According to PET-OMat-S (machine-learned potential), SnNi6Ta (space group No. 123) ((110)-plane biaxial strain: +1%) has an energy relative to the unstrained cell of 2.614 meV/atom and a mean in-plane stress, positive in tension of 3.271 GPa.

At the GFN1-xTB (tight binding) level, Al3GaSbAs3 (space group No. 160) (-3.6% axial strain in the [1-100] direction) shows an energy relative to the unstrained cell of 4.103 meV/atom and a uniaxial stress, positive in tension of -2.059 GPa.

At the MACE-MPA-0 (machine-learned potential) level, Nb4CoPtAl6 (space group P-3m1) (-0.8% biaxial strain in the (0001) plane) shows an energy relative to the unstrained cell of 1.926 meV/atom and a mean in-plane stress, positive in tension of -2.534 GPa.

According to AM05, B3P2Sb (space group No. 156) ((0001)-plane biaxial strain: -0.75%) has an energy relative to the unstrained cell of 1.782 meV/atom and a mean in-plane stress, positive in tension of -2.759 GPa.

According to r2SCAN, ordered Si0.5Sn0.5 (space group No. 51) ((001)-plane biaxial strain: +2.4%) has an energy relative to the unstrained cell of 10.06 meV/atom and a mean in-plane stress, positive in tension of 2.432 GPa.

At the PBEsol level, SnMoV2 (space group No. 40) ((010)-plane biaxial strain: -1.5%) shows an energy relative to the unstrained cell of 7.069 meV/atom and a mean in-plane stress, positive in tension of -4.907 GPa.

According to PBEsol, Ir8Te5S7 (space group P1) (-2.4% biaxial strain in the (001) plane) has an energy relative to the unstrained cell of 22.60 meV/atom and a mean in-plane stress, positive in tension of -8.345 GPa.

At the vdW-DF-C09 level, PtSCl2 (space group No. 2) ((100)-plane biaxial strain: -2.4%) (remark: doubtful: it relaxed to a cell whose proportions differ from the given one's by over 8%) shows an energy relative to the unstrained cell of 4.077 meV/atom and a mean in-plane stress, positive in tension of -1.367 GPa.

According to PBEsol, HfGa2MgO6 (space group No. 146) (+2.4% axial strain in the [11-20] direction) has an energy relative to the unstrained cell of 4.120 meV/atom and a uniaxial stress, positive in tension of 5.316 GPa.

At the r2SCAN+D3(BJ) level, AgBS2 (space group C2/c) (-3% biaxial strain in the (001) plane) (remark: doubtful: it relaxed to a cell whose proportions differ from the given one's by over 8%) shows an energy relative to the unstrained cell of 10.52 meV/atom and a mean in-plane stress, positive in tension of -3.123 GPa.

According to CHGNet 0.3.0+D3(BJ) (machine-learned potential), C4Cl3CoO4Si (space group R3) (-1.5% uniaxial strain along [11-20]) has an energy relative to the unstrained cell of -0.042 meV/atom and a uniaxial stress, positive in tension of -0.056 GPa.

According to MEAM (force field), D022 Pd3V (+2% equibiaxial strain in (001), other strain components zero) has an energy relative to the unstrained cell of 15.00 meV/atom and a mean in-plane stress, positive in tension of 7.857 GPa.

At the MACE-MPA-0 (machine-learned potential) level, Ti2ZrLuP2 (space group No. 107) (+1.5% equibiaxial strain in (001), other strain components zero) shows an energy relative to the unstrained cell of 8.365 meV/atom and a mean in-plane stress, positive in tension of 4.995 GPa.

At the PBEsol level, In2LiNaTe4 (space group No. 82) (shear strain of +4.5% between the [001] and [100] directions) shows an energy relative to the unstrained cell of 2.353 meV/atom and a shear stress of 0.479 GPa.

According to SOGGA11, ZnHg2SeTe2 (space group No. 44) (uniaxially strained by -3.6% along [100], zero transverse strain) has an energy relative to the unstrained cell of 9.145 meV/atom and a uniaxial stress, positive in tension of -2.292 GPa.

At the PBEsol level, GaAl2PAs2 (space group Imm2) (-2% biaxial strain in the (100) plane) shows an energy relative to the unstrained cell of 9.031 meV/atom and a mean in-plane stress, positive in tension of -3.273 GPa.

At the MEAM (force field) level, Al4Co3 (space group No. 139) ((001)-plane biaxial strain: +0.75%) (remark: doubtful: it relaxed to a cell whose proportions differ from the given one's by over 8%) shows an energy relative to the unstrained cell of 1.011 meV/atom and a mean in-plane stress, positive in tension of 1.709 GPa.

At the PET-OMAD-S (machine-learned potential) level, RuCr4 (space group No. 87) ((001)-plane biaxial strain: -1%) shows an energy relative to the unstrained cell of 3.120 meV/atom and a mean in-plane stress, positive in tension of -4.298 GPa.

According to PET-OMat-S+D3(BJ) (machine-learned potential), KRb2CsS2 (space group No. 115) (uniaxially strained by +3.6% along [100], zero transverse strain) has an energy relative to the unstrained cell of 4.031 meV/atom and a uniaxial stress, positive in tension of 0.894 GPa.

According to PET-OMAD-S (machine-learned potential), AlGaO3 (space group C2/c) (+1.6% biaxial strain in the (001) plane) has an energy relative to the unstrained cell of 4.938 meV/atom and a mean in-plane stress, positive in tension of 4.856 GPa.

According to LDA, SnSiO4 (space group Cmmm) (-4.5% biaxial strain in the (001) plane) has an energy relative to the unstrained cell of 59.22 meV/atom and a mean in-plane stress, positive in tension of -22.62 GPa.

According to r2SCAN, Ca2BaSeO6 (space group No. 148) ((0001)-plane biaxial strain: -2%) has an energy relative to the unstrained cell of 9.081 meV/atom and a mean in-plane stress, positive in tension of -5.251 GPa.

According to PET-OMAD-S+D3(BJ) (machine-learned potential), AgCN (space group No. 160) (+1% equibiaxial strain in (11-20), other strain components zero) (remark: doubtful: it relaxed to a cell whose proportions differ from the given one's by over 8%) has an energy relative to the unstrained cell of 2.852 meV/atom and a mean in-plane stress, positive in tension of 2.672 GPa.

At the PBEsol level, keatite (SiO2) (space group P43212) (-3% uniaxial strain along [110]) shows an energy relative to the unstrained cell of 2.676 meV/atom and a uniaxial stress, positive in tension of -1.884 GPa.

According to PET-OMat-S (machine-learned potential), RuPt4NiSi4 (space group Amm2) (+1% uniaxial strain along [100], other dimensions held) has an energy relative to the unstrained cell of 1.448 meV/atom and a uniaxial stress, positive in tension of 3.137 GPa.

At the SevenNet-l3i5 (machine-learned potential) level, AgNi2AlO4 (space group I-42m) (-1.2% biaxial strain in the (110) plane) shows an energy relative to the unstrained cell of 1.014 meV/atom and a mean in-plane stress, positive in tension of -1.045 GPa.

According to BEEF-vdW, ordered GaTe0.5S0.5 (space group No. 164) (-0.8% axial strain in the [1-100] direction) has an energy relative to the unstrained cell of 0.268 meV/atom and a uniaxial stress, positive in tension of -0.506 GPa.

According to rVV10, Sn3ZrS7Se (space group No. 156) (shear strain of +1.12% between the [11-20] and [1-100] directions) has an energy relative to the unstrained cell of 0.399 meV/atom and a shear stress of 0.477 GPa.

At the MACE-MPA-0 (machine-learned potential) level, AlCu3Pt (space group No. 44) (shear strain of +2.25% between the [001] and [100] directions) shows an energy relative to the unstrained cell of 1.063 meV/atom and a shear stress of 1.154 GPa.

According to r2SCAN+D3(BJ), C4H8N2O2Se (space group No. 2) ((010)-plane biaxial strain: +0.5%) has an energy relative to the unstrained cell of -0.002 meV/atom and a mean in-plane stress, positive in tension of 0.109 GPa.

At the PBEsol level, eta2-CuAl ((001)-plane biaxial strain: +2.25%) (remark: doubtful) shows an energy relative to the unstrained cell of 9.481 meV/atom.

According to OFR2, ordered InP0.5As0.5 (space group No. 156) ((0001)-plane biaxial strain: -1.2%) has an energy relative to the unstrained cell of 3.901 meV/atom and a mean in-plane stress, positive in tension of -1.689 GPa.